Calculated properties

Q: What does r²SCAN+D3(BJ) give for Zr4Se5S3 [P1]?
A: The unit-cell volume is 263.4 Å³ and the number of atoms in the cell is 12.

Task: estimate the r2SCAN result for GaIn2P3 [Cm].
Answer: cell volume (Z = 2) 285.3 Å³ and volume per atom 23.78 Å³

Q: What does GFN1-xTB (tight binding) give for ordered WS0.75Se1.25 [P3m1]?
A: The volume of the conventional unit cell (12 atoms) is 217.3 Å³ and the volume per atom is 18.11 Å³.

Task: estimate the HSE12s result for In3Mg [Fmmm].
Answer: unit cell volume 396.2 Å³ and number of formula units Z 4